{"compound": "Hg2Zn4S2TeSe3", "space_group": "Cm", "method": "Stillinger-Weber (force field)", "cell volume [Å³]": 585.4, "number of atoms in the cell": 24}
{"compound": "Sr3Ag2PdZn3Ga3", "space_group": "#8", "method": "vdW-DF2", "conventional cell volume (24 atoms) [Å³]": 626.7}
{"compound": "SrRe2P2", "space_group": "#139", "method": "DFT (r2SCAN)", "cell volume V (10 atoms) [Å³]": 190.9, "volume per atom [Å³]": 19.09}
{"compound": "Ga3Al2P3Sb2", "space_group": "#160", "method": "DFT-PBEsol", "cell volume V (hexagonal axes) [Å³]": 706.1, "number of formula units Z": 3, "volume per atom [Å³]": 23.54}
{"compound": "Co2Pt3", "space_group": "#166", "method": "PET-OMat-S (machine-learned potential)", "unit cell volume (hexagonal axes) [Å³]": 210.1, "number of formula units Z": 3}
{"compound": "IrGe", "space_group": "Pnma", "method": "PET-OMat-S (machine-learned potential)", "conventional cell volume [Å³]": 128.1, "number of formula units Z": 4}
{"compound": "TiVSiGe", "space_group": "#8", "method": "DFT-PBEsol", "unit cell volume [Å³]": 228.2, "number of atoms in the cell": 16}
{"compound": "Co4NiAl3", "space_group": "R3m", "method": "EAM (force field)", "cell volume V (hexagonal axes, Z = 3) [Å³]": 285.7}
{"compound": "graphane (CH)", "space_group": "#164", "method": "rev-vdW-DF2", "volume of the unit cell [Å³]": 25.52, "number of atoms in the cell": 4}
{"compound": "pyrochlore Lu2Zr2O7", "space_group": "Fd-3m", "method": "DFT-PBEsol", "unit cell volume [Å³]": 1092, "number of atoms in the cell": 88}
{"compound": "GeO2", "space_group": "Pnma", "method": "DFT-PBE", "unit cell volume (Z = 4) [Å³]": 157.6, "volume per atom [Å³]": 13.13}
{"compound": "VNb2TaC4", "space_group": "#47", "method": "PET-MAD-S 1.6 (machine-learned potential)", "volume of the unit cell [Å³]": 85.91, "number of formula units Z": 1}
{"compound": "cubic LaAlO3", "space_group": "Pm-3m", "method": "MACE-MPA-0 (machine-learned potential)", "conventional cell volume [Å³]": 55.51, "number of atoms in the cell": 5}
{"compound": "Heusler Ru2FeSi", "method": "MACE-MPA-0 (machine-learned potential)", "conventional cell volume [Å³]": 207.3, "number of formula units Z": 4, "volume per atom [Å³]": 12.96}
{"compound": "Ag2ZnGeSe3Te", "space_group": "#40", "method": "PET-OMAD-S (machine-learned potential)", "volume of the conventional unit cell [Å³]": 821.7, "number of atoms in the cell": 32}
{"compound": "Rb3VCl6", "space_group": "#15", "method": "r²SCAN+U+rVV10", "unit cell volume (Z = 8) [Å³]": 2270}
{"compound": "In4(P2S6)3", "space_group": "#14", "method": "r²SCAN+D4", "cell volume V [Å³]": 1267, "number of formula units Z": 2, "volume per atom [Å³]": 22.62}
{"compound": "Hf4PtSe5Te5", "space_group": "#156", "method": "r²SCAN+rVV10", "conventional cell volume (Z = 1) [Å³]": 410.0}
{"compound": "Rb5Hg3F12", "space_group": "P-62m", "method": "DFT (r2SCAN)", "volume of the unit cell (20 atoms) [Å³]": 393.2}
{"compound": "TiSCl", "space_group": "Pmmn", "method": "r²SCAN+rVV10", "volume of the conventional unit cell (6 atoms) [Å³]": 119.2}
{"compound": "NbO2", "space_group": "#62", "method": "DFT (r2SCAN)", "unit cell volume (Z = 4) [Å³]": 152.0}
{"compound": "Ga2Sc2AlN5", "space_group": "#160", "method": "hybrid DFT (HSE06)", "cell volume (hexagonal axes) [Å³]": 296.9, "number of formula units Z": 3}
{"compound": "CaV2O5", "space_group": "#59", "method": "r²SCAN+rVV10", "volume of the conventional unit cell (16 atoms) [Å³]": 195.2}
{"compound": "CrCuPd6", "space_group": "P4/mmm", "method": "MACE-MPA-0 (machine-learned potential)", "remark": "not the ground state", "conventional cell volume [Å³]": 119.2, "number of atoms in the cell": 8, "volume per atom [Å³]": 14.90}
{"compound": "Y5Bi4S", "space_group": "R-3m", "method": "DFT-PBEsol", "unit-cell volume (hexagonal axes, 30 atoms) [Å³]": 845.1}
{"compound": "Mn2CoSi", "space_group": "#139", "method": "SevenNet-l3i5 (machine-learned potential)", "volume of the unit cell [Å³]": 179.3, "number of atoms in the cell": 16, "volume per atom [Å³]": 11.21}
{"compound": "TaIr4Al5", "space_group": "#123", "method": "PET-OMat-S (machine-learned potential)", "unit cell volume [Å³]": 143.3, "number of formula units Z": 1, "volume per atom [Å³]": 14.33}
{"compound": "Cu2AsO4", "space_group": "#121", "method": "DFT (r2SCAN)", "conventional cell volume [Å³]": 173.9, "number of formula units Z": 2, "volume per atom [Å³]": 12.42}
{"compound": "La3YIn2Se3S3", "space_group": "#8", "method": "BEEF-vdW", "cell volume (Z = 2) [Å³]": 682.0}
{"compound": "Mn2B", "space_group": "#140", "method": "DFT-PBEsol", "cell volume (Z = 4) [Å³]": 102.0}
{"compound": "KTaO3", "space_group": "Pm-3m", "method": "LAK", "unit cell volume [Å³]": 64.59, "number of atoms in the cell": 5, "volume per atom [Å³]": 12.92}
{"compound": "CsCoO2", "space_group": "#15", "method": "r²SCAN+U", "unit cell volume [Å³]": 326.4, "number of formula units Z": 4, "volume per atom [Å³]": 20.40}